Calculated properties

## orthorhombic AlGaN₂ [Pna2₁], (100)-oriented surface
band alignment in G0W0 (on r2SCAN's bands) results
G0W0 ionization potential of the most stable surface: 7.40 eV
surface G0W0 electron affinity: 2.46 eV